[r²SCAN+rVV10] triclinic C24H30N6O6S2 in No. 2: S-site V_zz = -1.45 ×10²¹ V/m², asymmetry parameter of the electric field gradient at S = 0.34, magnitude of the S quadrupole coupling constant = 2.43 MHz, highest nuclear quadrupole resonance frequency of sulfur = 1.24 MHz